We ran r2SCAN+U on SrMg₃₀NiO₃₂ (P4/mmm) and found that its effective density of valence states at 300 K is 3e+20 per cm³, its distance to the next valence band of its spin is 0.11 eV and its distance to the valence top of the other spin is 0.49 eV.

We ran r2SCAN+U on Mn₂VO₃(PO₄) (Cm) and found that its effective density of valence states at 300 K is 1.4e+20 per cm³, its distance to the next valence band of its spin is 0.33 eV and its distance to the valence top of the other spin is 1.75 eV.

When Li₆V₅O₁₂ (P1) is calculated with r2SCAN+U, the effective density of valence states at 300 K is 2.3e+20 per cm³, the distance to the next valence band of its spin is 0.16 eV and the distance to the valence top of the other spin is 2.30 eV.

When VO(OH) (Pnma) is calculated with r2SCAN+U, the effective density of valence states at 300 K is 1.6e+20 per cm³, the distance to the next valence band of its spin is 0.00 eV and the distance to the valence top of the other spin is 2.63 eV.

We ran r2SCAN+rVV10 on C₆H₄Cl₂CuN₂ (P2₁/c) and found that its effective density of valence states at 300 K is 1.8e+20 per cm³, its distance to the next valence band of its spin is 0.00 eV and its distance to the valence top of the other spin is 0.14 eV.

We ran DFT-r2SCAN on BaSr2CuF8 (P-1) and found that its effective density of valence states at 300 K is 8.1e+20 per cm³, its distance to the next valence band of its spin is 0.24 eV and its distance to the valence top of the other spin is 0.11 eV.

We ran DFT-r2SCAN on Na₃U₂PuN₆ (C2/m) and found that its effective density of valence states at 300 K is 1.1e+21 per cm³, its distance to the next valence band of its spin is 0.09 eV and its distance to the valence top of the other spin is 1.20 eV.

We ran r2SCAN+rVV10 on C₇H₄EuO₅P (Pna2₁) and found that its effective density of valence states at 300 K is 4.1e+20 per cm³, its distance to the next valence band of its spin is 0.00 eV and its distance to the valence top of the other spin is 0.00 eV.

We ran DFT-r2SCAN on AmReH₉ (P6₃/mmc) and found that its effective density of valence states at 300 K is 4.8e+19 per cm³ and its distance to the next valence band of its spin is 0.00 eV.

When VO2 (P-1) is calculated with r2SCAN+U, the effective density of valence states at 300 K is 5e+20 per cm³, the distance to the next valence band of its spin is 0.01 eV and the distance to the valence top of the other spin is 1.67 eV.

When NiS₂O₆F₂ (P-3) is calculated with r2SCAN+U+rVV10, the effective density of valence states at 300 K is 5.7e+20 per cm³, the distance to the next valence band of its spin is 0.15 eV and the distance to the valence top of the other spin is 0.33 eV.

When AgUF₆ (R-3) is calculated with r2SCAN+U, the effective density of valence states at 300 K is 2.1e+21 per cm³, the distance to the next valence band of its spin is 0.00 eV and the distance to the valence top of the other spin is 0.02 eV.

We ran r2SCAN+rVV10 on Cs₂Hg₂UBr₆ (C2/m) and found that its effective density of valence states at 300 K is 7.4e+20 per cm³, its distance to the next valence band of its spin is 0.00 eV and its distance to the valence top of the other spin is 0.57 eV.

We ran r2SCAN+U on Ni₂Co₃Te₃O₁₆ (Cm) and found that its effective density of valence states at 300 K is 6.8e+20 per cm³, its distance to the next valence band of its spin is 0.12 eV and its distance to the valence top of the other spin is 0.11 eV.

When AgPuH2Cl8 (P-1) is calculated with r2SCAN+rVV10, the effective density of valence states at 300 K is 6.6e+20 per cm³, the distance to the next valence band of its spin is 0.00 eV and the distance to the valence top of the other spin is 0.03 eV.

We ran r2SCAN+U+rVV10 on Rb₂MoBr₆ (Fm-3m) and found that its effective density of valence states at 300 K is 1.3e+20 per cm³, its distance to the next valence band of its spin is 0.07 eV and its distance to the valence top of the other spin is 0.10 eV.